DFT results

crystal  symmetry  case  theory  remark  result
NiF3  P2/m  -  r2SCAN+U+rVV10  -  atomic volume 13.2 Å³/atom
LaGa2Ge  P4/mmm, #123  -  r2SCAN  -  density of states at the Fermi energy 0.46 per eV per atom
TiTa2Te4  C2/m, #12  -  r2SCAN  -  nearest-neighbour Ta–Te distance 2.75 Å; nearest-neighbour Ti–Te distance 2.79 Å
Sr4Pd5P5(001)  Cmcm, #63  terminated by Pd4P5 over Sr4Pd  r2SCAN  -  vacuum work function 5.23 eV
LaY3V4O16  C222, #21  -  r2SCAN  -  low-frequency dielectric constant 11.6
Sr4NiO5  R-3m, #166  -  r2SCAN+U  the magnetic order is undecided  total magnetic moment per atom 0.20 μB/atom
NbMo2Si6  C222  -  MS-B86bl  -  density of states within about 0.2 eV of the Fermi energy 0.274 states/eV per atom
C22H36F8I2N2O2  P-1, #2  -  r2SCAN+rVV10 shifted to the HSE06 gap  -  RI (long-wavelength limit) 1.61; ε_inf 2.61; index of refraction at 589 nm 1.64; long-wavelength Δn 0.147; birefringence at 589 nm 0.183; Abbe number Vd 26
RbY(SeO4)2  P-3m1  -  r2SCAN  -  ab-plane hole mass 17 mₑ; hole mass parallel to the c-axis 14 mₑ
Zr3Au5  P4/mmm, #123  -  r2SCAN  -  N(EF) including spin-orbit coupling 0.47 per eV per atom
CBrN  I4mm  at 2 GPa  r2SCAN  -  strong-absorption onset (α = 10 μm⁻¹) 6.174 eV; R at 589 nm 7.808 %; index of refraction at 589 nm 1.776; 589 nm extinction coefficient 0.000; index of refraction at 193 nm 3.243; 193 nm extinction coefficient 0.802
c-Si  -  complex formed by Te on a lattice site and Pt on a lattice site  HSE06  -  trap level Et − Ev (2+/+) 0.26 eV; trap depth Ec − Et (2+/+) 0.88 eV; trap level Et − Ev (+/0) 0.64 eV; donor ionization energy (+/0) 0.51 eV
Y6Ir5Ag  Immm, #71  -  r2SCAN  -  formation energy from the elements -0.79 eV/atom
In2Ga4Sn3  C2/m, #12  -  r2SCAN  -  elastic stiffness C11 65.3 GPa; elastic stiffness C12 43.4 GPa; elastic stiffness C13 39.6 GPa; elastic stiffness C22 69.3 GPa; elastic stiffness C23 37.3 GPa; elastic stiffness C33 82.5 GPa
Co3Si  P63/mmc, #194  In substituting for Co, on 1 of 18 sublattice sites  vdW-DF-cx  -  density of states within about 0.4 eV of the Fermi energy 1.347 states/eV per atom
LiBa2GaS4  P21/m, #11  As substituting for S (site 1 of 3), on 1 of 16 sublattice sites  r2SCAN+D3(BJ)  -  net μ_spin per cell 1 μ_B; maximum local spin moment 0.403 μ_B